First-principles data

At the DFT-LDA level, hexagonal CuSrGe in P-6m2, No. 187 shows a cell volume (3 atoms) of 65.34 Å³. According to MACE-MPA-0+D3(BJ) (machine-learned potential), tetragonal MgSnO2 in P4mm, No. 99 has a cell volume (Z = 1) of 68.53 Å³. According to MACE-MPA-0 (machine-learned potential), hexagonal Sn2CoFe in P6/mmm, No. 191 has a cell volume (Z = 3) of 208.5 Å³ and a volume per atom of 17.38 Å³. According to r2SCAN+rVV10, orthorhombic NiInO3 in Pnma, No. 62 has a cell volume of 199.2 Å³ and a number of atoms in the cell of 20. According to DFT-LDA, tetragonal SnSrBa2O in P4/mmm, No. 123 has a cell volume (Z = 1) of 144.3 Å³. According to r²SCAN, monoclinic Ni19Ge12 in C2, No. 5 has a cell volume of 764.5 Å³ and a number of atoms in the cell of 62. At the MACE-MPA-0 (machine-learned potential) level, rhombohedral GaZr2N in R3m, No. 160 shows a cell volume (hexagonal axes, 12 atoms) of 194.6 Å³ and a volume per atom of 16.22 Å³. According to GGA-PBE, orthorhombic W2TaCN2 in Amm2, No. 38 has a cell volume (Z = 2) of 127.4 Å³. At the r2SCAN+D4 level, monoclinic N2S5O4Cl4 in C2, No. 5 shows a cell volume of 631.2 Å³ and a number of atoms in the cell of 30. According to r2SCAN+U, orthorhombic U3LiO8 in Amm2, No. 38 has a cell volume of 344.2 Å³ and a number of formula units Z of 2. According to PBE+D3(BJ), rhombohedral ScSb3Se4Te2 in R3m, No. 160 has a cell volume (hexagonal axes) of 813.4 Å³, a number of atoms in the cell of 30 and a volume per atom of 27.11 Å³. At the SevenNet-0 (machine-learned potential) level, orthorhombic Zn3MgKAsO3 in Amm2, No. 38 shows a cell volume (Z = 2) of 323.2 Å³ and a volume per atom of 17.96 Å³. According to r²SCAN, monoclinic LuHOSe in P21/m, No. 11 has a cell volume (Z = 2) of 127.2 Å³. According to r2SCAN+SOC, orthorhombic AgAuCaBa in Amm2, No. 38 has a cell volume of 242.6 Å³ and a number of formula units Z of 2. According to WC, orthorhombic Ta2TiC3 in Immm, No. 71 has a cell volume of 128.5 Å³ and a number of atoms in the cell of 12. At the r²SCAN level, Ca2Zr5N8 in C2/m shows a cell volume (30 atoms) of 402.3 Å³. At the HSE level, tetragonal LuAsSb in P4/nmm, No. 129 shows a cell volume of 144.5 Å³ and a number of atoms in the cell of 6. According to PBEsol+D3(BJ), monoclinic Al2Cs2Sb2S in C2/m, No. 12 has a cell volume (Z = 2) of 437.1 Å³. At the r²SCAN level, YScPo2 in P-3m1 shows a cell volume (Z = 1) of 120.9 Å³. At the GGA-PBEsol level, HfWN2 in P-6m2 shows a cell volume (4 atoms) of 42.47 Å³. According to r2SCAN+rVV10, orthorhombic SnIn2ZnO6 in Ibca, No. 73 has a cell volume (80 atoms) of 980.0 Å³. According to r²SCAN, tetragonal In4NP3 in P-4m2, No. 115 has a cell volume (Z = 1) of 182.4 Å³ and a volume per atom of 22.80 Å³. At the OFR2 level, cubic CoCr3 in Pm-3n, No. 223 (remark: doubtful) shows a cell volume of 86.84 Å³ and a number of formula units Z of 2. At the GGA-PBEsol level, Zn4Ga2O7 in P63/mmc shows a cell volume (Z = 2) of 292.1 Å³. According to r²SCAN, orthorhombic Cu2MnGe in Cmcm, No. 63 (remark: doubtful) has a cell volume of 209.9 Å³ and a number of atoms in the cell of 16. According to MACE-MPA-0 (machine-learned potential), BaGaTaO5 in C2/c has a cell volume of 480.6 Å³ and a number of atoms in the cell of 32. At the optB88-vdW level, hexagonal SrGa2 (strontium digallide) in P6/mmm, No. 191 shows a cell volume of 77.41 Å³, a number of atoms in the cell of 3 and a volume per atom of 25.80 Å³. According to r²SCAN, tetragonal Ru2Sc3 in P4/mmm, No. 123 has a cell volume (Z = 2) of 181.4 Å³. According to PET-MAD-S 1.6 (machine-learned potential), ZrNbGa in I4/mmm has a cell volume (12 atoms) of 229.7 Å³. According to r²SCAN, Rh2HfGe in Cmcm has a cell volume (Z = 4) of 252.6 Å³. At the PET-OMAD-S (machine-learned potential) level, Ti3Al in I4/mmm shows a cell volume of 129.6 Å³ and a number of formula units Z of 2. According to MACE-MPA-0 (machine-learned potential), rhombohedral AlGaIn2O6 in R3, No. 146 has a cell volume (hexagonal axes, 30 atoms) of 329.8 Å³ and a volume per atom of 10.99 Å³.